DFT results

When Al₅CuZr₂ (space group #55) is calculated with r2SCAN, the interband part of Im ε(ω) at a photon energy of 3 eV is 16 and the interband part of Im ε(ω) at a photon energy of 5 eV is 13.
When Al₂PtRh (space group #123) is calculated with r2SCAN, the interband part of Im ε(ω) at a photon energy of 3 eV is 9.3 and the interband part of Im ε(ω) at a photon energy of 5 eV is 6.0.
When Au₂La₂Si₃ (space group #63) is calculated with r2SCAN, the interband part of Im ε(ω) at a photon energy of 0.5 eV is 42, the interband part of Im ε(ω) at a photon energy of 0.75 eV is 32, the interband part of Im ε(ω) at a photon energy of 1 eV is 27, the interband part of Im ε(ω) at a photon energy of 1.25 eV is 23, the interband part of Im ε(ω) at a photon energy of 1.5 eV is 24 and the interband part of Im ε(ω) at a photon energy of 2 eV is 24.
When Zr₂B (space group #160) is calculated with r2SCAN, the interband part of Im ε(ω) at a photon energy of 3 eV is 13 and the interband part of Im ε(ω) at a photon energy of 5 eV is 8.8.
We ran r2SCAN on AlAg₂Ba₂ (space group #15) and found that its interband part of Im ε(ω) at a photon energy of 3 eV is 5.8 and its interband part of Im ε(ω) at a photon energy of 5 eV is 3.8.
We ran r2SCAN on Ni₉LaGe₂ (space group #141) and found that its interband part of Im ε(ω) at a photon energy of 0.5 eV is 87, its interband part of Im ε(ω) at a photon energy of 0.75 eV is 74, its interband part of Im ε(ω) at a photon energy of 1 eV is 58, its interband part of Im ε(ω) at a photon energy of 1.25 eV is 46, its interband part of Im ε(ω) at a photon energy of 1.5 eV is 36 and its interband part of Im ε(ω) at a photon energy of 2 eV is 21.
When Nb₃C₂S (space group #194) is calculated with r2SCAN, the interband part of Im ε(ω) at a photon energy of 3 eV is 9.4 and the interband part of Im ε(ω) at a photon energy of 5 eV is 9.3.
We ran r2SCAN on PdRh₄Sr₂Sb₃ (space group #115) and found that its interband part of Im ε(ω) at a photon energy of 3 eV is 9.5 and its interband part of Im ε(ω) at a photon energy of 5 eV is 5.5.
We ran r2SCAN on MgPd2In (space group Fm-3m) and found that its interband part of Im ε(ω) at a photon energy of 3 eV is 5.2 and its interband part of Im ε(ω) at a photon energy of 5 eV is 5.5.
We ran r2SCAN on LaYPdAg (space group Amm2) and found that its interband part of Im ε(ω) at a photon energy of 0.5 eV is 71, its interband part of Im ε(ω) at a photon energy of 0.75 eV is 48, its interband part of Im ε(ω) at a photon energy of 1 eV is 31, its interband part of Im ε(ω) at a photon energy of 1.25 eV is 20, its interband part of Im ε(ω) at a photon energy of 1.5 eV is 13 and its interband part of Im ε(ω) at a photon energy of 2 eV is 13.
When Ga₂RuLa₂ (space group #12) is calculated with r2SCAN, the interband part of Im ε(ω) at a photon energy of 0.5 eV is 58, the interband part of Im ε(ω) at a photon energy of 0.75 eV is 43, the interband part of Im ε(ω) at a photon energy of 1 eV is 41, the interband part of Im ε(ω) at a photon energy of 1.25 eV is 34, the interband part of Im ε(ω) at a photon energy of 1.5 eV is 29 and the interband part of Im ε(ω) at a photon energy of 2 eV is 21.
We ran r2SCAN on SnInBa₂O₆ (space group #225) and found that its interband part of Im ε(ω) at a photon energy of 0.5 eV is 7.2, its interband part of Im ε(ω) at a photon energy of 0.75 eV is 3.0, its interband part of Im ε(ω) at a photon energy of 1 eV is 0.93, its interband part of Im ε(ω) at a photon energy of 1.25 eV is 0.75, its interband part of Im ε(ω) at a photon energy of 1.5 eV is 0.59 and its interband part of Im ε(ω) at a photon energy of 2 eV is 0.20.